Sc4Cu4PO7 [Cm] (close pair) was studied in DFT-PBEsol (remark: doubtful), where its total magnetization of the cell equals 0.201 μB and its highest spin moment of any atom equals 0.018 μB.
Within r2SCAN+D3(BJ)-ATM, a vanadium-on-Ti substitution in TiSi3C4 [Amm2] (on 1 of 6 sublattice sites) is found to have a total magnetization of the cell of 1 μB and a highest spin moment of any atom of 0.758 μB.
Within DFT-PBEsol, a C-on-O substitution (CO) in MgLa2GeO6 [R-3] (with 16.7% carbon) is found to have a total magnetization of the cell of 2 μB and a highest spin moment of any atom of 0.990 μB.
Within DFT-PBEsol, a neutral Sb-on-Sc antisite in Sc2CrSbO8 [Cmmm] (24-atom cell) is found to have a total magnetization of the cell of 4 μB and a highest spin moment of any atom of 1.910 μB.
Within mTASK, a neutral Si-site vacancy (VSi) in lithium strontium orthosilicate [I-42m] (32 atoms/cell) is found to have a total magnetization of the cell of 3.999 μB and a highest spin moment of any atom of 0.780 μB.
A Sn-on-In substitution (SnIn) (site 4 of 5) in In5Ga2PSb6 [R3m] (with 20% tin) was studied in DFT-PBEsol (remark: doubtful), where its total magnetization of the cell equals 0.097 μB and its highest spin moment of any atom equals 0.036 μB.
A Ta-on-Zr substitution (TaZr) in SrZrTeO6 [P312] (on 1 of 6 sublattice sites) was studied in r2SCAN+D3(BJ) (remark: doubtful: the moment doesn't fit the electron count, so bands are partly filled on this k-mesh), where its total magnetization of the cell equals 0.556 μB and its highest spin moment of any atom equals 0.081 μB.
Within BEEF-vdW, a Na-on-Fe substitution (NaFe) in full-Heusler FeCo2Ga (on 1 of 8 sublattice sites) is found to have a total magnetization of the cell of 33.45 μB and a highest spin moment of any atom of 2.731 μB.
Within PBEsol+U, N substituting for O (10-fold site) in SrUO4 [R-3m] (1 in 16) is found to have a total magnetization of the cell of 1 μB and a highest spin moment of any atom of 0.490 μB.
Within r2SCAN+rVV10, a Zn-on-Mn substitution (ZnMn) in K2MnSe2 [Ibam] (on 1 of 6 sublattice sites) (remark: not the ground state) is found to have a total magnetization of the cell of 25 μB and a highest spin moment of any atom of 4.413 μB.
An In-on-Zn substitution (InZn) (site 2 of 2) in BeZnTe2 [Cm] (on 1 of 8 sublattice sites) was studied in r2SCAN+rVV10, where its total magnetization of the cell equals 1 μB and its highest spin moment of any atom equals 0.223 μB.
Within DFT (r2SCAN), a Sc-on-Cu substitution (ScCu) in chalcopyrite copper gallium disulfide (on 1 of 10 sublattice sites) (remark: doubtful) is found to have a total magnetization of the cell of 1.926 μB.
A W-on-Cu substitution (WCu) in wurtzite-stannite MgCu2SiS4 (on 1 of 8 sublattice sites) was studied in DFT-PBEsol, where its total magnetization of the cell equals 1 μB and its highest spin moment of any atom equals 0.446 μB.
Within OFR2, Pd substituting for Fe in FeIr3 [P4/mmm] (1 in 8) (remark: doubtful) is found to have a total magnetization of the cell of 2.391 μB.
Within DFT (r2SCAN), Bi substituting for W in wolframite-type MgWO4 [P2/c] (1 in 8) is found to have a total magnetization of the cell of 1 μB and a highest spin moment of any atom of 0.325 μB.
Within DFT-PBEsol, Te substituting for Br (site 2 of 2) in CaH2PbO2Br2 [Cm] (1 in 8) is found to have a total magnetization of the cell of 1 μB and a highest spin moment of any atom of 0.446 μB.
A Hf-on-Nb substitution (HfNb) in NbNi2 [Fd-3m] (on 1 of 8 sublattice sites) was studied in OFR2 (remark: doubtful), where its total magnetization of the cell equals 8.484 μB.
Within Hartree-Fock, a Ti-on-La substitution (TiLa) (site 1 of 2) in triclinic La2W2O9 (on 1 of 4 sublattice sites) is found to have a total magnetization of the cell of 1 μB and a highest spin moment of any atom of 0.818 μB.
A neutral Rb-site vacancy (VRb) in Rb3OI [P63/mmc] (30 atoms/cell) was studied in PBEsol+SOC, where its total magnetization of the cell equals 1 μB, its highest spin moment of any atom equals 0.240 μB and its maximum magnitude of the site-projected orbital moment equals 0.006 μB.
Within DFT-PBEsol, S substituting for O (next to 2 Ta) in Ba2FeTaO6 [P4/mmm] (1 in 24) (remark: not the ground state; doubtful) is found to have a total magnetization of the cell of 16.91 μB.
Within hybrid DFT (HSE06), a neutral O-site vacancy (VO) in Ba2RuSnO6 [Fm-3m] (30 atoms/cell) is found to have a total magnetization of the cell of 6 μB and a highest spin moment of any atom of 1.325 μB.
A Mn-on-Nb substitution (Mn_{Nb}) in NbVO5 [Pnma] (on 1 of 4 sublattice sites) was studied in vdW-DF-C09, where its total magnetization of the cell equals 2 μB and its highest spin moment of any atom equals 2.002 μB.
Within r2SCAN+D3(BJ), an Ag-on-Cd substitution (AgCd) (site 2 of 2) in AcCd2BiO6 [R3] (on 1 of 6 sublattice sites) is found to have a total magnetization of the cell of 1 μB and a highest spin moment of any atom of 0.395 μB.
Within DFT (r2SCAN), a Cu-on-Ge substitution (CuGe) in rutile germanium oxide (on 1 of 8 sublattice sites) (remark: doubtful: the moment doesn't fit the electron count, so bands are partly filled on this k-mesh) is found to have a total magnetization of the cell of 0.500 μB and a highest spin moment of any atom of 0.272 μB.